Computed values

Ca₄GeSe₅ in I4, at 300 kelvin by r2SCAN+rVV10 -> frequency ω at which the normalized cumulative κL reaches 50% 47 cm^-1, frequency ω at which the normalized cumulative κL reaches 90% 152 cm^-1
CsLiCl2 in C2/c, at 300 K by r2SCAN+rVV10 -> frequency ω at which the normalized cumulative κL reaches 50% 27 cm^-1, frequency ω at which the normalized cumulative κL reaches 90% 139 cm^-1
CeNF in P4/nmm, at 600 kelvin by r2SCAN meta-GGA -> frequency ω at which the normalized cumulative κL reaches 50% 115 cm^-1, frequency ω at which the normalized cumulative κL reaches 90% 423 cm^-1
Na₃Gd(CO₃)₃ in Ama2, at 300 kelvin by r2SCAN meta-GGA -> frequency ω at which the normalized cumulative κL reaches 50% 48 cm^-1
NaLa₂IrO₆ in P2₁/c, at 600 kelvin by r2SCAN meta-GGA -> frequency ω at which the normalized cumulative κL reaches 50% 49 cm^-1, frequency ω at which the normalized cumulative κL reaches 90% 145 cm^-1
ZnInAsSe in R3m, at 600 kelvin by r2SCAN+rVV10 -> frequency ω at which the normalized cumulative κL reaches 50% 38 cm^-1, frequency ω at which the normalized cumulative κL reaches 90% 78 cm^-1
2H-WS2 in P63/mmc, at 600 K by r2SCAN+rVV10 -> frequency ω at which the normalized cumulative κL reaches 50% 107 cm^-1, frequency ω at which the normalized cumulative κL reaches 90% 147 cm^-1
Zr3O in P6322, at 300 K by r2SCAN meta-GGA -> frequency ω at which the normalized cumulative κL reaches 50% 88 cm^-1, frequency ω at which the normalized cumulative κL reaches 90% 152 cm^-1
YIn₂AlS₆ in C2/c, at 600 kelvin by r2SCAN+rVV10 -> frequency ω at which the normalized cumulative κL reaches 50% 31 cm^-1, frequency ω at which the normalized cumulative κL reaches 90% 114 cm^-1
BaGe2As2 in P42mc, at 600 K by r2SCAN+rVV10 -> frequency ω at which the normalized cumulative κL reaches 50% 27 cm^-1, frequency ω at which the normalized cumulative κL reaches 90% 82 cm^-1
BaV₃O₈ in P-1, at 300 kelvin by r2SCAN+U -> frequency ω at which the normalized cumulative κL reaches 50% 49 cm^-1, frequency ω at which the normalized cumulative κL reaches 90% 316 cm^-1
Ir₅Sn₇ in I4mm, at 300 kelvin by r2SCAN meta-GGA -> frequency ω at which the normalized cumulative κL reaches 50% 39 cm^-1, frequency ω at which the normalized cumulative κL reaches 90% 99 cm^-1
Mg₁₄CoVO₁₆ in Pmmm, at 300 kelvin by r2SCAN+U -> frequency ω at which the normalized cumulative κL reaches 50% 93 cm^-1, frequency ω at which the normalized cumulative κL reaches 90% 314 cm^-1
Na₃Li₃In₂F₁₂ in Ia-3d, at 300 kelvin by r2SCAN meta-GGA -> frequency ω at which the normalized cumulative κL reaches 50% 36 cm^-1, frequency ω at which the normalized cumulative κL reaches 90% 403 cm^-1
ordered Sr₀.₂Ca₀.₈O in C2/m, at 600 kelvin by r2SCAN meta-GGA -> frequency ω at which the normalized cumulative κL reaches 50% 87 cm^-1, frequency ω at which the normalized cumulative κL reaches 90% 247 cm^-1
FeZr₃F₁₅ in R-3c, at 300 kelvin by r2SCAN+U -> frequency ω at which the normalized cumulative κL reaches 50% 63 cm^-1, frequency ω at which the normalized cumulative κL reaches 90% 196 cm^-1
BiGeTe₃ in P-31m, at 300 kelvin by r2SCAN+rVV10 -> frequency ω at which the normalized cumulative κL reaches 50% 24 cm^-1, frequency ω at which the normalized cumulative κL reaches 90% 55 cm^-1
niobium dioxide fluoride (NbO₂F) in Cc, at 300 kelvin by r2SCAN meta-GGA -> frequency ω at which the normalized cumulative κL reaches 50% 95 cm^-1, frequency ω at which the normalized cumulative κL reaches 90% 286 cm^-1
Ba2HfTiO6 in P4mm, at 300 K by r2SCAN meta-GGA -> frequency ω at which the normalized cumulative κL reaches 50% 74 cm^-1, frequency ω at which the normalized cumulative κL reaches 90% 279 cm^-1
Li₂BaMg(PO₄)₂ in P-3, at 600 kelvin by r2SCAN meta-GGA -> frequency ω at which the normalized cumulative κL reaches 50% 62 cm^-1, frequency ω at which the normalized cumulative κL reaches 90% 321 cm^-1
antiperovskite lithium oxide bromide, at 300 kelvin by r2SCAN meta-GGA -> frequency ω at which the normalized cumulative κL reaches 50% 71 cm^-1, frequency ω at which the normalized cumulative κL reaches 90% 337 cm^-1
NaMgAs in P4/nmm, at 300 K by r2SCAN meta-GGA -> frequency ω at which the normalized cumulative κL reaches 50% 61 cm^-1, frequency ω at which the normalized cumulative κL reaches 90% 265 cm^-1
BaSrCu₂O₄ in Amm2, at 600 kelvin by r2SCAN meta-GGA -> frequency ω at which the normalized cumulative κL reaches 50% 59 cm^-1, frequency ω at which the normalized cumulative κL reaches 90% 287 cm^-1
BaSrCa₂Te₄ in P2/m, at 600 kelvin by r2SCAN+rVV10 -> frequency ω at which the normalized cumulative κL reaches 50% 43 cm^-1, frequency ω at which the normalized cumulative κL reaches 90% 88 cm^-1